Calculated properties

monoclinic titanium(III) oxyfluoride (space group P2/m) was studied in r2SCAN+U, where its cell volume V equals 33.36 Å³ and its number of atoms in the cell equals 3.
Within RPBE, Cu3Ge (space group P-6m2) is found to have a cell volume V of 56.18 Å³ and a number of formula units Z of 1.
Within r²SCAN, cubic TiNiZn2 (space group Fm-3m) is found to have a cell volume V (Z = 4) of 209.8 Å³ and a volume per atom of 13.11 Å³.
Within r2SCAN+D3(BJ), trigonal Sb4Te3SeBr4 (space group P3m1) is found to have a cell volume V (Z = 1) of 389.9 Å³ and a volume per atom of 32.49 Å³.
Within MACE-MPA-0 (machine-learned potential), monoclinic BiSbSTe2 (space group Cm) is found to have a cell volume V of 678.4 Å³ and a number of atoms in the cell of 20.
Within GGA-PBE, rhombohedral AgCu3O2 (space group R-3m) is found to have a cell volume V (hexagonal axes) of 264.1 Å³, a number of formula units Z of 3 and a volume per atom of 14.67 Å³.
Within BEEF-vdW, CsRbNb2N4 (space group F-43m) is found to have a cell volume V of 712.4 Å³ and a number of atoms in the cell of 32.
Within r²SCAN, orthorhombic Au2GeO3 (space group Imm2) is found to have a cell volume V of 181.0 Å³ and a number of formula units Z of 2.
Within r²SCAN, RbScS2 (space group R-3m) is found to have a cell volume V (hexagonal axes, Z = 3) of 292.2 Å³.
Within r2SCAN+D3(BJ), C6F8O4 (space group P-1) is found to have a cell volume V of 214.8 Å³ and a number of atoms in the cell of 18.
Within r2SCAN+U, thortveitite-type manganese pyroarsenate is found to have a cell volume V (22 atoms) of 279.8 Å³ and a volume per atom of 12.72 Å³.
Within PBEsol+U, tetragonal Li4NpO5 (space group I4/m) is found to have a cell volume V of 195.2 Å³ and a number of formula units Z of 2.
monoclinic HfTi2S6 (space group C2/m) was studied in DFT-LDA, where its cell volume V equals 332.0 Å³ and its number of formula units Z equals 2.
SrPtAs2 (space group Cmcm) was studied in PET-OMat-S (machine-learned potential), where its cell volume V (Z = 4) equals 360.0 Å³ and its volume per atom equals 22.50 Å³.
cubic Ti3Sn (space group Pm-3m) was studied in rSCAN, where its cell volume V (4 atoms) equals 71.30 Å³ and its volume per atom equals 17.83 Å³.
orthorhombic In4GaPAs4 (space group Imm2) was studied in r²SCAN, where its cell volume V equals 534.4 Å³, its number of formula units Z equals 2 and its volume per atom equals 26.72 Å³.